DFT results

CrZn12 [I4/mmm] by r²SCAN -> CIELAB lightness 87, color coordinate a* -1, b* -3, C*_ab 3
wurtzite MgTe [P6_3mc], [1-100]–[11-20] shear strain: +1.8% by GGA-PBEsol -> electron effective mass 0.17 m0
Cr3Cu2S8Ti [R-3m], temp. 600 K by r²SCAN (remark: metallic, and in good metals electrons carry most of the heat; the lattice part leaves out scattering by electrons, so may be too high) -> lattice contribution to the thermal conductivity 4.4 W/m·K, lattice thermal conductivity without isotope scattering 4.4 W/m·K, lattice thermal conductivity κ_L for 100 nm grains 2.5 W/m·K, lattice component of thermal diffusivity 1.9 mm²/s, isochoric heat capacity Cv 2.33 MJ/(m³ K), C_v-weighted anharmonic phonon linewidth as % of frequency 4.3
Ba3Sb2 [P-3m1] by r²SCAN+rVV10 -> in-plane (ab) hole effective mass 0.91 m0, hole effective mass along c 0.17 m0
AuNaORb2 [P4/mmm] by vdW-DF3-opt2 (remark: doubtful) -> wavenumber of the lowest-lying optical phonon at the Brillouin zone centre (negative if imaginary) -33.78 cm^-1
BaPd5Si2(1 0 3) surface [Immm] by r²SCAN -> vacuum work function 3.7 eV
Sr3Br5Cl [P2/m] by HSE -> computed bandgap energy 5.6 eV
CrO6SnZr [P4_2nm] by r²SCAN+U -> energy separation to the next valence band of the same spin 0.00 eV